Calculated properties

| crystal | symmetry | method | volume of the conventional unit cell [Å³] | number of atoms in the cell | volume per atom [Å³] |
|---|---|---|---|---|---|
| Ti$_2$V | I4/mmm | r2SCAN | 99.24 | 6 | 16.54 |